When CaFe2P4O14 [P-1] (at 600 K) is calculated with r2SCAN+U, the lattice contribution to the thermal conductivity along a within one grain of size 100 nm is 1.6 W m⁻¹ K⁻¹, the b-axis lattice thermal conductivity of a single 100 nm grain is 1.8 W m⁻¹ K⁻¹ and the κL ∥ c (within one 100 nm grain) is 1.4 W m⁻¹ K⁻¹.
We ran r2SCAN+U on Y2ZnMnO6 [P21/c] (at 300 K) and found that its lattice contribution to the thermal conductivity along a within one grain of size 100 nm is 3.5 W m⁻¹ K⁻¹, its b-axis lattice thermal conductivity of a single 100 nm grain is 3.4 W m⁻¹ K⁻¹ and its κL ∥ c (within one 100 nm grain) is 3.7 W m⁻¹ K⁻¹.
We ran r2SCAN+U on barysilite MnPb8Si6O21 (at 300 K) and found that its lattice contribution to the thermal conductivity along a within one grain of size 100 nm is 0.58 W m⁻¹ K⁻¹, its b-axis lattice thermal conductivity of a single 100 nm grain is 0.58 W m⁻¹ K⁻¹ and its κL ∥ c (within one 100 nm grain) is 0.90 W m⁻¹ K⁻¹.
We ran r2SCAN meta-GGA on Cu2FeSiSe4 [I-42m] (at 300 K) and found that its lattice contribution to the thermal conductivity along a within one grain of size 100 nm is 3.0 W m⁻¹ K⁻¹, its b-axis lattice thermal conductivity of a single 100 nm grain is 3.0 W m⁻¹ K⁻¹ and its κL ∥ c (within one 100 nm grain) is 2.3 W m⁻¹ K⁻¹.